Simulation summary

r2SCAN + SOC predicts that hexagonal La6FeAs2 (space group P-62m, hexagonal) has a m_orb(Fe) for M ∥ c of 0.049 μB.

r2SCAN meta-GGA gives migration of the C_N–Va_N pair in wurtzite aluminum nitride (q = +2) a (0 0 1) in-plane migration barrier of 3.42 eV, an energy of the highest-lying transition state in which the impurity atom moves of 2.09 eV and an activation barrier for 3D migration (upper bound) of 3.56 eV.